Calculations on antifluorite sodium sulfide with LDA (VWN) (remark: doubtful) yield a harmonic mean of the directional hole effective masses of 0.900 m0.